According to PBEsol+DMFT, L12 Ni3Si has a γ of 7.132 mJ/(mol K²).

At the PBEsol+DMFT level, hexagonal Ga3PdSr2 (space group P63/mmc) shows a γ of 6.918 mJ/(mol K²).

At the PBEsol+DMFT level, tetragonal V2HfN (space group P4/nmm) shows a γ of 12.392 mJ/(mol K²).

At the PBEsol+DMFT level, monoclinic BiNi2PTe2 (space group Pm) shows a γ of 6.858 mJ/(mol K²).

According to PBEsol+DMFT, tetragonal IrMo2 (space group I4/mmm) (remark: doubtful: differences from other cells or methods may come from unequal k-meshes, smearings or other settings) has a γ of 4.161 mJ/(mol K²).

At the PBEsol+DMFT level, rhombohedral SnPd2Ti2 (space group R-3m) shows a γ of 22.410 mJ/(mol K²).

According to PBEsol+DMFT, tetragonal Al2AuTi3 (space group P4/mmm) has a γ of 18.900 mJ/(mol K²).

According to PBEsol+DMFT, trigonal NiPTe (space group P3m1) has a γ of 2.979 mJ/(mol K²).

At the PBEsol+DMFT level, orthorhombic ZrV2N (space group Cmmm) shows a γ of 12.788 mJ/(mol K²).

Experiment gives unstrained Fe (α, Im-3m) a Sommerfeld coefficient of 4.98 mJ/(mol K²) (low-temperature specific heat). According to PBEsol+DMFT, cubic Fe (space group Fm-3m) (strained +2.4% in shear between [001] and [110]) has a γ of 7.231 mJ/(mol K²).

According to PBEsol+DMFT, tetragonal PbTaTi2 (space group P4/mmm) has a γ of 6.944 mJ/(mol K²).

According to PBEsol+DMFT, cubic AlCoIrTi (space group F-43m) (P = 4 GPa) has a γ of 20.732 mJ/(mol K²).

At the PBEsol+DMFT level, rhombohedral ZnFe3 (space group R-3m) shows a γ of 26.240 mJ/(mol K²).

At the PBEsol+DMFT level, trigonal W2NiCoP4 (space group P-3m1) (P = 3 GPa) shows a γ of 7.472 mJ/(mol K²).

At the PBEsol+DMFT level, rhombohedral Sn2InPd3Sb6 (space group R-3) shows a γ of 13.12 mJ/(mol K²).

According to PBEsol+DMFT, V5Ni (space group P2/m) has a γ of 24.852 mJ/(mol K²).